First-principles data

RbLi2BiCl6 (R-3, rhombohedral)
functional: r2SCAN shifted to the HSE06 gap with spin–orbit coupling
real part of the refractive index at 589 nm with the electric field perpendicular to c: 1.87
refractive index n_c at 589 nm: 1.81

AgPdIrF6 (P42nm, tetragonal)
functional: r2SCAN shifted to the HSE06 gap
real part of the refractive index at 589 nm with the electric field perpendicular to c: 1.17
refractive index n_c at 589 nm: 1.74

RbSrTaS4 (P21/m)
functional: r2SCAN+rVV10 shifted to the HSE06 gap
refractive index n for 589 nm light polarised almost normal to the a–b plane: 2.19
real part of the refractive index for E ∥ b at 589 nm: 2.23
refractive index for 589 nm light polarised at an angle of 4° to the a-axis: 2.27

C3H3AgN2O3S (P21/c, monoclinic)
functional: r2SCAN+rVV10 shifted to the HSE06 gap
refractive index for 589 nm light polarised at an angle of 21° to the a-axis: 1.69
real part of the refractive index for E ∥ b at 589 nm: 1.83
index of refraction at 589 nm for light polarized 22° from the c-axis: 1.88

Ba2ScMoO6 (I4/mmm, tetragonal)
functional: r2SCAN+U shifted to the HSE06 gap
real part of the refractive index at 589 nm with the electric field perpendicular to c: 2.37
refractive index n_c at 589 nm: 2.40

Y2MnHfO6 (P21/c, monoclinic)
functional: r2SCAN+U shifted to the HSE06 gap
index of refraction at 589 nm for light polarized 22° from the c-axis: 2.00
refractive index for 589 nm light polarised at an angle of 11° to the a-axis: 2.06
real part of the refractive index for E ∥ b at 589 nm: 2.06

C4H9CuNO3 (P21/c, monoclinic)
functional: r2SCAN+rVV10 shifted to the HSE06 gap
real part of the refractive index for E ∥ b at 589 nm: 1.65
refractive index for 589 nm light polarised at an angle of 37° to the a-axis: 1.65
index of refraction at 589 nm for light polarized 27° from the c-axis: 1.70

alpha-zinc orthosilicate
functional: r2SCAN shifted to the HSE06 gap
real part of the refractive index at 589 nm with the electric field perpendicular to c: 1.68
refractive index n_c at 589 nm: 1.70
experiment: refractive index = 1.691 (willemite, single crystal, at 589 nm, in the basal plane, approximate), refractive index = 1.723 (willemite, at 589 nm, along c)

C14H12CdO8S (P2/c)
functional: r2SCAN+rVV10 shifted to the HSE06 gap
real part of the refractive index for E ∥ b at 589 nm: 1.76
index of refraction at 589 nm for light polarized 45° from the c-axis: 1.81
refractive index for 589 nm light polarised at an angle of 18° to the a-axis: 1.90

Cs2CuBr7 (I4/mmm, tetragonal)
functional: r2SCAN+rVV10 shifted to the HSE06 gap
real part of the refractive index at 589 nm with the electric field perpendicular to c: 0.96
refractive index n_c at 589 nm: 2.98

CrHCl4 (C2/c, monoclinic)
functional: r2SCAN+U+rVV10 shifted to the HSE06 gap
real part of the refractive index for E ∥ b at 589 nm: 1.82
index of refraction at 589 nm for light polarized 33° from the c-axis: 1.86
refractive index for 589 nm light polarised at an angle of 37° to the a-axis: 1.96

BaCuFeCmO5 (P4mm, tetragonal)
functional: r2SCAN+U shifted to the HSE06 gap
real part of the refractive index at 589 nm with the electric field perpendicular to c: 2.44
refractive index n_c at 589 nm: 2.14

CuC4ONH7Cl (C2/m)
functional: r2SCAN+rVV10 shifted to the HSE06 gap
index of refraction at 589 nm for light polarized 10° from the c-axis: 1.67
real part of the refractive index for E ∥ b at 589 nm: 1.67
refractive index at 589 nm nearly parallel to a*: 1.91

CuZn2GaTe4 (I-42m, tetragonal)
functional: r2SCAN+rVV10 shifted to the HSE06 gap
real part of the refractive index at 589 nm with the electric field perpendicular to c: 3.46
refractive index n_c at 589 nm: 3.38

Fr2LiH3 (Cmcm)
functional: r2SCAN+rVV10 shifted to the HSE06 gap
refractive index at 589 nm for light polarized along a: 1.87
real part of the refractive index for E ∥ b at 589 nm: 1.86
refractive index n_c at 589 nm: 1.87

CsLi2Br2Cl (Cmcm, orthorhombic)
functional: r2SCAN+rVV10 shifted to the HSE06 gap
refractive index at 589 nm for light polarized along a: 1.69
real part of the refractive index for E ∥ b at 589 nm: 1.68
refractive index n_c at 589 nm: 1.69